Calculations on Bi2O2(TeO3) (Aem2) with r2SCAN+D4 yield a bulk modulus K of 51 GPa.
With r²SCAN, we obtain for trigonal CoSi₄ (P3₁21, no. 152) a bulk modulus K of 133 GPa.
With r²SCAN, we obtain for orthorhombic Sc₅Rh₂Ga₅ (Immm, no. 71) a bulk modulus K of 106 GPa.
With PET-OMat-S (machine-learned potential), we obtain for cubic TaNbWMo (F-43m, no. 216) a bulk modulus K of 225 GPa.
Calculations on Mn4Se5S (C2/m) with r²SCAN yield a bulk modulus K of 49 GPa.
Calculations on monoclinic In₄TeSe₂S (Pm, no. 6) with PET-OMAD-S+D3(BJ) (machine-learned potential) yield a bulk modulus K of 32 GPa.
With r²SCAN, we obtain for orthorhombic YMgPt₄Si₂ (Amm2, no. 38) a bulk modulus K of 159 GPa.
Calculations on tetragonal Pr₂MgNi₂ (P4/mbm, no. 127) with r²SCAN yield a bulk modulus K of 63 GPa.